Simulation summary

* Na2ScO6Cl (space group R-3): DFT-PBEsol cell volume V (hexagonal axes) 300.8 Å³, number of atoms in the cell 30
* hexagonal CoIrNb (space group P6_3/mmc): DFT (LDA) unit cell volume 80.39 Å³, number of formula units Z 2
* monoclinic LuCa2TlO5 (space group C2/m): DFT-r2SCAN conventional cell volume 496.4 Å³, number of formula units Z 4
* tetragonal Cu2SrSb2 (space group P4/nmm): DFT-r2SCAN unit cell volume 224.3 Å³, number of atoms in the cell 10, volume per atom 22.43 Å³
* orthorhombic ordered In0.75Ga0.25P0.5Sb0.5 (space group Pmm2): DFT-PBEsol unit cell volume 226.4 Å³, number of atoms in the cell 8
* monoclinic CuZr2Ge2 (space group C2/m): DFT-r2SCAN cell volume 344.4 Å³, number of atoms in the cell 20
* rhombohedral cesium hydrogen sulfide (CsHS) (space group R3m): DFT-HSE06 unit cell volume (hexagonal axes, 9 atoms) 288.4 Å³
* monoclinic HgAuF5 (space group C2/m): SevenNet-0 (machine-learned potential) unit cell volume (14 atoms) 263.2 Å³, volume per atom 18.80 Å³
* trigonal Pb3C2Ge (space group P3m1): DFT (LDA) volume of the conventional unit cell (Z = 2) 258.3 Å³
* rhombohedral potassium hexafluorobromate (KBrF6) (space group R-3): rMS-RPBEl (remark: doubtful) volume of the unit cell (hexagonal axes) 453.5 Å³, number of formula units Z 3, volume per atom 18.90 Å³
* orthorhombic Au4La4Ba (space group Immm): DFT-r2SCAN volume of the conventional unit cell (Z = 2) 567.9 Å³
* trigonal AuPd2AgSb2 (space group P3m1): MACE-MPA-0 (machine-learned potential) unit cell volume (Z = 1) 115.0 Å³